Calculated properties

| Formula | Space group | experiment | Theory | Remark | Result |
|---|---|---|---|---|---|
| amorphous Zr62Nb22P10Si6 | - | - | DFT-r2SCAN | a learned potential made the glass; this method failed its lab check | total thermal conductivity at 300 K 5.02 W/(m K); electronic thermal conductivity at 300 K 4.45 W/(m K); κL(300 K) 0.57 W/(m K) |
| ZnScInTe3 | Cmcm, orthorhombic | - | r2SCAN+rVV10 | - | energy above hull (E_hull) 40 meV per atom; E_coh 3.49 eV per atom; theoretical density 5.86 g/cc; formation energy E_f calculated with spin–orbit coupling (SOC) -0.802 eV per atom |
| ordered Na0.5Li0.5GaCl4 | I-4m2, tetragonal | - | r2SCAN+rVV10 | - | NN Ga–Cl separation 2.17 angstrom; NN Li–Cl separation 2.76 angstrom; NN Na–Cl separation 2.79 angstrom |
| rutile germanium dioxide | P42/mnm, tetragonal | cohesive energy 340.9 kcal/mol (rutile), density 6.239 g/cm³ (tetragonal, 298 K) | DFT-r2SCAN | - | energy above hull (E_hull) 0.0 meV per atom; E_coh 5.00 eV per atom; theoretical density 6.22 g/cc |